Calculations on Tl3Cu2Cl4F2 in I4/mmm with DFT-r2SCAN yield a cell volume per atom of 23.6 Å^3/atom.
With rVV10, we obtain for a sheet of Ca3Cu2O4Br2 in I4/mmm (2 layers) a cleavage energy Ecl of 0.36 J m⁻².
With DFT-r2SCAN, we obtain for ScZrMnNi3 in R3m a C11 of 259 GPa, a C12 of 70.3 GPa, a C13 of 86.5 GPa, a C33 of 273 GPa, a C44 of 59.4 GPa and a C14 of 8.2 GPa.
Calculations on Cu2MgSnTe4 in I-4 with r2SCAN+rVV10 yield an E_hull of 30 meV/atom, a cohesive energy of 3.30 eV per atom, a ρ_calc of 5.50 g/cm^3 and an energy of formation including the spin-orbit interaction of -0.346 eV per atom.